{"formula": "Mg3GeO", "sg": "Pm-3m", "xc": "B3PW91", "unit cell volume (Z = 1) [Å³]": 74.58, "volume per atom [Å³]": 14.92}
{"formula": "CSi5", "sg": "P3m1", "xc": "PET-OMat-S (machine-learned potential)", "unit cell volume (Z = 1) [Å³]": 101.1}
{"formula": "vanadium manganese nickel antimonide VMnNi2Sb2", "sg": "P21/m", "xc": "r²SCAN+rVV10", "unit cell volume (12 atoms) [Å³]": 193.6, "volume per atom [Å³]": 16.13}
{"formula": "GaAl3P2Sb2", "sg": "P-4m2", "xc": "SCAN+rVV10", "unit cell volume (8 atoms) [Å³]": 194.1}
{"formula": "InGa6Sb5As2", "sg": "R3m", "xc": "DFT (r2SCAN)", "unit cell volume (hexagonal axes, 42 atoms) [Å³]": 1173}
{"formula": "LaScO3", "sg": "P-6m2", "xc": "DFT (r2SCAN)", "unit cell volume [Å³]": 93.20, "number of formula units Z": 1}
{"formula": "ordered Sc0.75Al0.25N", "sg": "C2/m", "xc": "DFT (r2SCAN)", "unit cell volume (32 atoms) [Å³]": 342.2, "volume per atom [Å³]": 10.69}
{"formula": "MnP-type CrP", "xc": "DFT (PBEsol)", "unit cell volume [Å³]": 94.31, "number of atoms in the cell": 8}
{"formula": "CrB-type ScSi", "xc": "PET-OMAD-S (machine-learned potential)", "unit cell volume [Å³]": 141.0, "number of atoms in the cell": 8}
{"formula": "intermetallic V3Mo2", "sg": "Fmmm", "xc": "DFT (PBEsol)", "unit cell volume [Å³]": 275.6, "number of formula units Z": 4}
{"formula": "Cu", "sg": "Fm-3m", "xc": "r²SCAN+D3(BJ)-ATM", "unit cell volume (4 atoms) [Å³]": 45.24, "volume per atom [Å³]": 11.31}
{"formula": "A-site-ordered perovskite CaCu3Cr4O12", "xc": "r²SCAN+U", "unit cell volume [Å³]": 379.2, "number of formula units Z": 2}
{"formula": "Mg3CdHf4Pt6", "sg": "Pm", "xc": "PET-OMat-S (machine-learned potential)", "unit cell volume (14 atoms) [Å³]": 266.2}
{"formula": "lead zinc tin selenide Pb2ZnSnSe4", "sg": "R-3m", "xc": "hybrid DFT (HSE06)", "unit cell volume (hexagonal axes) [Å³]": 624.8, "number of atoms in the cell": 24, "volume per atom [Å³]": 26.04}
{"formula": "intermetallic NiPd", "sg": "R-3m", "xc": "DFT (PBEsol)", "unit cell volume (hexagonal axes) [Å³]": 76.24, "number of formula units Z": 3}
{"formula": "intermetallic LiGa2", "sg": "P63/mmc", "xc": "DFT (r2SCAN)", "unit cell volume [Å³]": 101.9, "number of atoms in the cell": 6}
{"formula": "intermetallic NbTaRuCo5", "sg": "Pmm2", "xc": "DFT (PBEsol)", "unit cell volume (Z = 1) [Å³]": 96.14}
{"formula": "TiTaAu", "sg": "P4/nmm", "xc": "DFT-LDA", "unit cell volume [Å³]": 98.53, "number of atoms in the cell": 6}
{"formula": "chalcopyrite CdSiP2", "xc": "BLYP", "unit cell volume (Z = 4) [Å³]": 370.0}
{"formula": "barium tungsten oxide BaW6O18", "sg": "C2/m", "xc": "r²SCAN+U", "unit cell volume [Å³]": 1350, "number of formula units Z": 4, "volume per atom [Å³]": 13.50}
{"formula": "intermetallic TiTaW2", "sg": "Cmm2", "xc": "rev-vdW-DF2", "unit cell volume [Å³]": 132.0, "number of atoms in the cell": 8}
{"formula": "BiSe2", "sg": "C2/m", "xc": "PET-MAD-S 1.6+D3(BJ) (machine-learned potential)", "unit cell volume (Z = 8) [Å³]": 665.3, "volume per atom [Å³]": 27.72}
{"formula": "CsCl-type MgRh", "sg": "Pm-3m", "xc": "r²SCAN+rVV10", "unit cell volume [Å³]": 29.22, "number of atoms in the cell": 2}
{"formula": "intermetallic Mn9Pd2Pb", "sg": "Imm2", "xc": "DFT (PBE)", "unit cell volume [Å³]": 343.4, "number of atoms in the cell": 24, "volume per atom [Å³]": 14.31}
{"formula": "Ru2ZnB", "sg": "Amm2", "xc": "DFT (r2SCAN)", "unit cell volume [Å³]": 93.92, "number of formula units Z": 2, "volume per atom [Å³]": 11.74}
{"formula": "intermetallic TaPd2In", "sg": "P4/mmm", "xc": "DFT (PBEsol)", "unit cell volume [Å³]": 67.85, "number of formula units Z": 1, "volume per atom [Å³]": 16.96}
{"formula": "bismuth osmium oxide Bi6OsO12", "sg": "R-3", "xc": "DFT (r2SCAN)", "unit cell volume (hexagonal axes) [Å³]": 868.7, "number of atoms in the cell": 57}
{"formula": "intermetallic Hf8Fe3Ni", "sg": "P422", "xc": "HSEsol", "unit cell volume (Z = 1) [Å³]": 211.7, "volume per atom [Å³]": 17.64}
{"formula": "Sr2SnC3", "sg": "Fmmm", "xc": "r²SCAN+rVV10", "unit cell volume [Å³]": 5465, "number of atoms in the cell": 240}
{"formula": "Ge8SiC", "sg": "Imm2", "xc": "PET-OMat-S (machine-learned potential)", "unit cell volume [Å³]": 415.9, "number of atoms in the cell": 20}
{"formula": "intermetallic Y2Ag", "sg": "I4/mcm", "xc": "hybrid DFT (HSE06)", "unit cell volume (Z = 4) [Å³]": 339.6}
{"formula": "ordered Cs0.5Na2.5As", "sg": "Immm", "xc": "WC", "unit cell volume (16 atoms) [Å³]": 523.4, "volume per atom [Å³]": 32.71}